Laboratory data

composition	volume of the unit cell (experimental) [Å³]
SiO2 (α-quartz, P3221, Z = 3)	113